Calculated properties

When the yttrium gold arsenide Y2AuAs (space group Cmcm, orthorhombic) is calculated with r2SCAN, the ε″ (interband, 3 eV) is 9.4 and the ε″ (interband, 5 eV) is 7.7.
We ran r2SCAN on Ca3Ag2Au9 intermetallic (space group Immm, orthorhombic) and found that its resistivity–mean free path product along the worst axis is 30.1 ×10⁻¹⁶ Ω m².